First-principles data

compound	space group	method	remark	net moment per formula unit [μB]
Sc6Co3InGa2	Cmmm	r2SCAN meta-GGA	another spin order may be lower	2.75
NaPt5Be4	P4/mmm	r2SCAN meta-GGA	-	0.00
LaCoPtSi₂	P4/nmm, tetragonal	BLYP	-	0.49
W2Ru5SiB2	P4/mbm	r2SCAN meta-GGA	-	0.00
HoNiPb₅	Cm, monoclinic	r2SCAN meta-GGA	4f moments left out	0.00
BeSO₄ (beryllium sulfate)	P3₁21, trigonal	DFT (PBE)	-	0.00
Cs₂KCo₃F₉	P6₃/mmc, hexagonal	PBE+U	another spin order may be lower	9.0
Mo₅Ru	P3̄m1, trigonal	r²SCAN+rVV10	-	0.00
La17BiSc6O36	P1	HSE06 hybrid DFT	-	0.00
K2IrCl2Br4	C2/m	r2SCAN meta-GGA	other calculations of this phase find no net moment	1.00
FeSi (iron monosilicide)	Fm3̄m, cubic	revPBE	not the ground state	1.35
MgMn₅S₃Se₃	P3m1, trigonal	revPBE	another spin order may be lower	25.00
AgAsSe₂	Cc, monoclinic	r2SCAN meta-GGA	-	0.00
wurtzite gallium arsenide	-	r2SCAN meta-GGA	-	0.00
CoSnCl₅F	P1, triclinic	HISS	another spin order may be lower	3.00
Na₄Sc₃PuS₈	R3̄m, rhombohedral	r2SCAN meta-GGA	-	5.00
Y₂Mn₂Ga₂C	C2/m, monoclinic	HSE06 hybrid DFT	other calculations of this phase find no net moment	7.19
Mn₃V₂O₈ (manganese orthovanadate)	I4̄, tetragonal	r²SCAN+U	-	1.67
Cs₃FeCo₂F₉	P6₃/mmc, hexagonal	r2SCAN meta-GGA	another spin order may be lower	10.01
Al₃BC	P6₃/mmc, hexagonal	r²SCAN+rVV10	-	0.00
TaCoIrNi	Pmmm, orthorhombic	vdW-DF-C09	-	0.60
Ba₆Ni₅O₁₅	R32, rhombohedral	optB86b-vdW+U	-	2.00
TlNbS₃	Pnma, orthorhombic	r²SCAN+rVV10	-	0.00
CaYPtGe	Amm2, orthorhombic	r2SCAN meta-GGA	-	0.00